[DFT-PBEsol] RbZnBi [P4/nmm]: volume of the conventional unit cell (6 atoms) = 193.0 Å³, volume per atom = 32.16 Å³
[PET-OMat-S (machine-learned potential)] 2H-AlN: cell volume = 42.53 Å³, number of atoms in the cell = 4
[DFT (r2SCAN)] CsCoAlO4 [Pna21]: cell volume V (Z = 4) = 493.4 Å³
[DFT-PBEsol] LaLuGa2O6 [P4/mmm]: unit-cell volume (10 atoms) = 113.0 Å³, volume per atom = 11.30 Å³
[PET-OMat-S (machine-learned potential)] LiInSb [P-3m1]: volume of the unit cell (Z = 2) = 172.3 Å³, volume per atom = 28.72 Å³
[PET-OMat-S (machine-learned potential)] LiBaSbICl5 [P1]: volume of the conventional unit cell (Z = 1) = 288.4 Å³
[revPBE] cementite (Fe3C) [Pnma]: volume of the unit cell = 154.4 Å³, number of formula units Z = 4, volume per atom = 9.650 Å³
[r2SCAN+rVV10] Y3Ag3Hg2 [P-62m]: volume of the unit cell (Z = 1) = 187.0 Å³, volume per atom = 23.38 Å³
[PET-OMAD-S (machine-learned potential)] ordered In0.25Al0.75P [Cm]: unit-cell volume = 345.2 Å³, number of atoms in the cell = 16
[DFT (r2SCAN)] Sn2Si7C [R3m]: unit cell volume (hexagonal axes, 30 atoms) = 618.5 Å³
[MS1] ScSiO [R-3m]: volume of the unit cell (hexagonal axes) = 268.7 Å³, number of atoms in the cell = 18
[DFT (r2SCAN)] CoScO3 [Ibca]: cell volume = 876.8 Å³, number of atoms in the cell = 80
[MS-B86bl] Be2Zr [P6/mmm]: volume of the unit cell (Z = 1) = 41.19 Å³
[DFT-PBE] SrBiO2Cl [Cmcm]: conventional cell volume = 418.8 Å³, number of atoms in the cell = 20, volume per atom = 20.94 Å³
[r2SCAN+rVV10] Ca2CuZn [P63/mmc]: conventional cell volume (Z = 2) = 218.7 Å³, volume per atom = 27.34 Å³
[rVV10] Hf4Ni4Bi3Sb [Fmm2]: volume of the conventional unit cell = 1077 Å³, number of atoms in the cell = 48, volume per atom = 22.43 Å³
[DFT (r2SCAN)] In17RuWMo2O36 [P1]: volume of the unit cell = 696.5 Å³, number of atoms in the cell = 57, volume per atom = 12.22 Å³
[DFT (r2SCAN)] NbNi6Al [Pm-3m]: unit cell volume = 367.4 Å³, number of formula units Z = 4, volume per atom = 11.48 Å³
[DFT (r2SCAN)] TaGeSi [P4/nmm]: volume of the conventional unit cell (6 atoms) = 96.36 Å³
[SevenNet-l3i5 (machine-learned potential)] CaGaSn [P63/mmc]: unit cell volume (12 atoms) = 313.1 Å³
[MACE-MPA-0 (machine-learned potential)] MoCoAl2 [P4/mmm]: cell volume V (4 atoms) = 53.15 Å³, volume per atom = 13.29 Å³
[DFT-PBE] Zn2SeTe [Amm2]: cell volume = 188.5 Å³, number of formula units Z = 2, volume per atom = 23.57 Å³
[PBE+D3(BJ)] AlIn2N3 [P3m1]: cell volume (12 atoms) = 154.5 Å³
[DFT-PBE] bcc Fe: cell volume = 22.89 Å³, number of atoms in the cell = 2